Computed values

PdTa4 (Fmmm) / MACE-MPA-0 (machine-learned potential) / polycrystalline shear modulus in the Voigt-Reuss-Hill approximation 55.04 GPa / isotropic Young's modulus in the Voigt–Reuss–Hill (VRH) scheme 151.2 GPa / ν_VRH 0.373 / polycrystalline P-wave velocity 4.167 km/s / shear sound speed (polycrystalline) 1.872 km/s / θ_D from elastic constants 241.9 K